crystal, symmetry, case, method, result
Co2AlSi, Fm-3m, -, PBEsol+DMFT, Sommerfeld coefficient γ 22.108 mJ/(mol K²)
Y2Co2In3, C2/m, -, DFT (r2SCAN), ΔE_hull 153 meV atom⁻¹; cohesion energy 3.85 eV/atom; DOS(EF) 0.52 per eV per atom; unenhanced Sommerfeld coefficient γ 8.68 mJ/(mol K²); D_calc 7.18 g cm⁻³
VNi, P4/mmm, -1% uniaxial strain along [001], PBEsol+DMFT, Sommerfeld coefficient γ 6.668 mJ/(mol K²)
Ca6Pt5, Immm, -, DFT (r2SCAN), ΔE_hull 38 meV atom⁻¹; cohesion energy 4.62 eV/atom; DOS(EF) 0.28 per eV per atom; unenhanced Sommerfeld coefficient γ 7.2 mJ/(mol K²); D_calc 8.06 g cm⁻³; ΔHf (incl. SOC) -0.846 eV/atom
LaNi3Al2, P6/mmm, -, DFT (r2SCAN), ΔE_hull 47 meV atom⁻¹; cohesion energy 4.69 eV/atom; DOS(EF) 0.54 per eV per atom; unenhanced Sommerfeld coefficient γ 7.56 mJ/(mol K²); D_calc 6.53 g cm⁻³
Sr2GeO4, I4/mmm, -, DFT (r2SCAN), heat capacity at 50 K and constant volume 20.3 J/(mol K); heat capacity at 100 K and constant volume 62.3 J/(mol K); heat capacity at 200 K and constant volume 116.2 J/(mol K); heat capacity at 298 K and constant volume 141.4 J/(mol K); heat capacity at 600 K and constant volume 164.5 J/(mol K); heat capacity at 1000 K and constant volume 170.8 J/(mol K)
Ba2In2As2P, C2/m, -, r²SCAN+rVV10, ΔE_hull 70 meV atom⁻¹; cohesion energy 3.67 eV/atom; DOS(EF) 0.34 per eV per atom; unenhanced Sommerfeld coefficient γ 5.60 mJ/(mol K²); D_calc 5.31 g cm⁻³
ordered Sr0.5Ca0.5In2O4, R3m, -, DFT (r2SCAN), phonon entropy at 50 K 12.6 J/(mol K); phonon entropy at 100 K 42.0 J/(mol K); phonon entropy at 200 K 104.3 J/(mol K); phonon entropy at 298 K 156.8 J/(mol K); phonon entropy at 600 K 266.0 J/(mol K); phonon entropy at 1000 K 352.1 J/(mol K)